Simulation summary

Task: estimate the r2SCAN+rVV10 result for monoclinic Br6 Cd2 Hg1 In2 [P2/m].
Answer: electrons per atom (filled shells, Hg 5d) 9.9, band centre from the Fermi level (filled shells, Hg 5d) -6.97 eV, electrons per atom (filled shells, Cd 4d) 10, band centre from the Fermi level (filled shells, Cd 4d) -9.72 eV, electrons per atom (filled shells, In 5s) 1.6 and band centre from the Fermi level (filled shells, In 5s) -4.90 eV

Task: estimate the r²SCAN result for rhombohedral Cu4 La1 Mg1 Sc2 [R3̄m].
Answer: electrons per atom (filled shells, La 5d) 2.5, band centre from the Fermi level (filled shells, La 5d) -1.65 eV, electrons per atom (filled shells, La 4f) 0.1, band centre from the Fermi level (filled shells, La 4f) -1.56 eV, electrons per atom (filled shells, Sc 3d) 2.0 and band centre from the Fermi level (filled shells, Sc 3d) -1.72 eV

Task: estimate the r²SCAN result for trigonal Ag3 Se3 Y1 [P3̄1m].
Answer: electrons per atom (filled shells, Ag 4d) 9.8, band centre from the valence band top (filled shells, Ag 4d) -3.66 eV, electrons per atom (filled shells, Y 4d) 1.8, electrons per atom (filled shells, Se 4p) 4.8 and band centre from the valence band top (filled shells, Se 4p) -2.68 eV

Task: estimate the r2SCAN+rVV10 result for triclinic C₁₁H₁₅N₅O₂ [P1̄].
Answer: electrons per atom (filled shells, N 2p) 3.7 and band centre from the valence band top (filled shells, N 2p) -4.93 eV

Q: What does r²SCAN give for ScHf2Zr7 [Immm]?
A: The electrons per atom (filled shells, Sc 3d) is 1.7, the band centre from the Fermi level (filled shells, Sc 3d) is -1.10 eV, the electrons per atom (filled shells, Hf 5d) is 3.1, the band centre from the Fermi level (filled shells, Hf 5d) is -1.50 eV, the electrons per atom (filled shells, Zr 4d) is 3.1 and the band centre from the Fermi level (filled shells, Zr 4d) is -1.37 eV.

Q: What does r²SCAN give for tetragonal In2 Ir1 Rh1 [P4/mmm]?
A: The electrons per atom (filled shells, Rh 4d) is 8.5, the band centre from the Fermi level (filled shells, Rh 4d) is -2.51 eV, the electrons per atom (filled shells, Ir 5d) is 8.2, the band centre from the Fermi level (filled shells, Ir 5d) is -2.89 eV, the electrons per atom (filled shells, In 5s) is 0.9 and the band centre from the Fermi level (filled shells, In 5s) is -7.26 eV.

Task: estimate the r²SCAN result for V2Pd9In [P4/mmm].
Answer: electrons per atom (filled shells, V 3d) 3.6, band centre from the Fermi level (filled shells, V 3d) -2.02 eV, electrons per atom (filled shells, Pd 4d) 9.3, band centre from the Fermi level (filled shells, Pd 4d) -2.96 eV, electrons per atom (filled shells, In 5s) 1.2 and band centre from the Fermi level (filled shells, In 5s) -5.87 eV

Q: What does r²SCAN give for monoclinic Co1 Ga1 Y2 [P2₁/m]?
A: The electrons per atom (filled shells, Ga 4p) is 2.5 and the band centre from the Fermi level (filled shells, Ga 4p) is -1.94 eV.

Q: What does r²SCAN give for orthorhombic Cr2 Pd1 Pt5 [Pbam]?
A: The electrons per atom (filled shells, Cr 3d) is 4.8, the band centre from the Fermi level (filled shells, Cr 3d) is -2.18 eV, the electrons per atom (filled shells, Pd 4d) is 9.3, the band centre from the Fermi level (filled shells, Pd 4d) is -3.17 eV, the electrons per atom (filled shells, Pt 5d) is 9.0 and the band centre from the Fermi level (filled shells, Pt 5d) is -3.57 eV.

Task: estimate the r²SCAN result for tetragonal Ag1 C1 Fe1 Sc2 [P4/mmm].
Answer: electrons per atom (filled shells, C 2p) 3.6 and band centre from the Fermi level (filled shells, C 2p) -3.39 eV

Task: estimate the r2SCAN+rVV10 result for rhombohedral Hf3 Nb1 Se8 [R3̄m].
Answer: electrons per atom (filled shells, Hf 5d) 2.7, electrons per atom (filled shells, Nb 4d) 3.9, electrons per atom (filled shells, Se 4p) 4.4 and band centre from the Fermi level (filled shells, Se 4p) -3.19 eV

Q: What does r²SCAN give for monoclinic Ag3 F7 In1 [Cm]?
A: The electrons per atom (filled shells, Ag 4d) is 9.7, the band centre from the Fermi level (filled shells, Ag 4d) is -1.57 eV, the electrons per atom (filled shells, In 5s) is 0.4, the band centre from the Fermi level (filled shells, In 5s) is -6.45 eV, the electrons per atom (filled shells, In 5p) is 0.5 and the band centre from the Fermi level (filled shells, In 5p) is -4.84 eV.

Q: What does r²SCAN give for orthorhombic Cu3 O5 Sr2 [Immm]?
A: The electrons per atom (filled shells, Cu 3d) is 9.3, the band centre from the valence band top (filled shells, Cu 3d) is -2.57 eV, the electrons per atom (filled shells, O 2p) is 5.2 and the band centre from the valence band top (filled shells, O 2p) is -3.14 eV.

Q: What does r²SCAN give for orthorhombic Ca3 Mg2 Zn1 [Cmcm]?
A: The electrons per atom (filled shells, Zn 3d) is 10 and the band centre from the Fermi level (filled shells, Zn 3d) is -7.19 eV.

Q: What does r²SCAN give for trigonal Au2 Ba1 Ga2 Mg1 [P3̄m1]?
A: The electrons per atom (filled shells, Ga 4p) is 2.9 and the band centre from the Fermi level (filled shells, Ga 4p) is -2.74 eV.

Q: What does r²SCAN give for cubic Co1 Pt1 Zn1 Zr1 [F4̄3m]?
A: The electrons per atom (filled shells, Zr 4d) is 3.3, the band centre from the Fermi level (filled shells, Zr 4d) is -2.81 eV, the electrons per atom (filled shells, Co 3d) is 7.8, the band centre from the Fermi level (filled shells, Co 3d) is -2.08 eV, the electrons per atom (filled shells, Pt 5d) is 9.0 and the band centre from the Fermi level (filled shells, Pt 5d) is -3.98 eV.